Computed values

formula, symmetry, functional, result
orthorhombic W3Nb, "Pmm2, orthorhombic", DFT (PBEsol), unit cell volume (Z = 2) 131.1 Å³
half-Heusler LiInGe, F-43m, DFT (LDA), unit cell volume 241.8 Å³; number of atoms in the cell 12; volume per atom 20.15 Å³
tetragonal ordered InSb0.5As0.5, "P4/mmm, tetragonal", DFT (LDA), unit cell volume 98.15 Å³; number of atoms in the cell 4
orthorhombic Ta2Ru, "Fmmm, orthorhombic", hybrid DFT (HSE06), unit cell volume (Z = 4) 196.8 Å³; volume per atom 16.40 Å³